Simulation summary

Task: estimate the optB88-vdW result for CeTe3 [Cmcm].
Answer: E_f -1.01 eV/atom